Pb2GeSn (P3m1) was studied in r²SCAN, where its conventional cell volume equals 281.9 Å³ and its number of formula units Z equals 2.

Mg$_{2}$CdSe$_{2}$Te (Cmc2$_{1}$, no. 36) was studied in r2SCAN+D4, where its conventional cell volume equals 693.9 Å³, its number of atoms in the cell equals 24 and its volume per atom equals 28.91 Å³.

Bi2CoSnO6 (C2/c) was studied in r2SCAN+U+rVV10, where its unit cell volume equals 531.2 Å³, its number of atoms in the cell equals 40 and its volume per atom equals 13.28 Å³.

Within GGA-PBEsol, PtNiCu2Al4 (Pmmm) is found to have a cell volume V (8 atoms) of 103.9 Å³.

Within r2SCAN+rVV10, Sc$_{5}$TaC$_{4}$ (scandium tantalum carbide) (Cm, no. 8) is found to have a cell volume V (Z = 2) of 300.0 Å³ and a volume per atom of 15.00 Å³.

Within GGA-PBEsol, ordered Ge$_{2.5}$Si$_{0.5}$N$_{4}$ (Pm, no. 6) is found to have a cell volume of 170.9 Å³ and a number of atoms in the cell of 14.

Within r²SCAN, LiPd2Sn (Fm-3m) is found to have a cell volume V (16 atoms) of 249.7 Å³ and a volume per atom of 15.60 Å³.

Within GGA-PBE, MoReS$_{2}$Te$_{2}$ (Imm2, no. 44) is found to have a unit cell volume (24 atoms) of 537.8 Å³.

VTaCSe$_{2}$ (P3m1, no. 156) was studied in HSE06+D3(BJ), where its cell volume V (Z = 1) equals 74.29 Å³ and its volume per atom equals 14.86 Å³.

Within GGA-PBEsol, intermetallic SrNiPt (Imma, no. 74) is found to have a volume of the conventional unit cell of 214.0 Å³, a number of atoms in the cell of 12 and a volume per atom of 17.83 Å³.

ThGeS (I4/mmm, no. 139) was studied in r²SCAN, where its cell volume (Z = 4) equals 270.1 Å³.

InBr$_{2}$Cl (P1, no. 1) was studied in rVV10, where its unit cell volume (8 atoms) equals 239.7 Å³.

Within GGA-PBEsol, La$_{2}$AuGe (lanthanum gold germanide) (Fm$\bar{3}$m, no. 225) is found to have a unit cell volume of 410.1 Å³ and a number of atoms in the cell of 16.

Within r2SCAN+D3(BJ), AlB$_{2}$Sb$_{3}$ (P$\bar{3}$m1, no. 164) is found to have a unit-cell volume of 250.7 Å³, a number of formula units Z of 2 and a volume per atom of 20.89 Å³.

CaCl$_{2}$ (calcium chloride) (Fm$\bar{3}$m, no. 225) was studied in PET-MAD-S 1.6+D3(BJ) (machine-learned potential), where its volume of the conventional unit cell (12 atoms) equals 295.8 Å³ and its volume per atom equals 24.65 Å³.

Ga$_{4}$Al$_{3}$P$_{2}$As$_{5}$ (R3m, no. 160) was studied in PET-OMAD-S (machine-learned potential), where its conventional cell volume (hexagonal axes) equals 926.1 Å³ and its number of formula units Z equals 3.

MnNiF$_{6}$ (manganese nickel fluoride) (R$\bar{3}$, no. 148) was studied in sX-LDA, where its volume of the conventional unit cell (hexagonal axes) equals 263.1 Å³ and its number of atoms in the cell equals 24.

Within HSE06+D3, NiAs2S4 (P21/c) is found to have a volume of the conventional unit cell of 291.9 Å³ and a number of formula units Z of 2.

Within r²SCAN, GaNb$_{3}$O$_{6}$ (gallium niobium oxide) (P6$_{3}$22, no. 182) is found to have a volume of the conventional unit cell of 227.6 Å³, a number of formula units Z of 2 and a volume per atom of 11.38 Å³.

ordered Al$_{0.25}$In$_{0.75}$Se (Pm$\bar{3}$m, no. 221) was studied in GGA-PBEsol, where its volume of the unit cell equals 187.3 Å³, its number of atoms in the cell equals 8 and its volume per atom equals 23.41 Å³.

LaYCu$_{4}$H (lanthanum yttrium copper hydride) (P$\bar{6}$m2, no. 187) was studied in r²SCAN, where its volume of the conventional unit cell (Z = 1) equals 119.6 Å³ and its volume per atom equals 17.08 Å³.

Within r²SCAN, MgHf2TiN4 (P4/mmm) is found to have a unit cell volume of 86.16 Å³ and a number of atoms in the cell of 8.

Sc6IrPd5 (Cmmm) was studied in r²SCAN, where its unit-cell volume (Z = 2) equals 423.4 Å³.

Within PET-OMAD-S (machine-learned potential), Al2NP (Cm) is found to have a unit cell volume (16 atoms) of 236.0 Å³.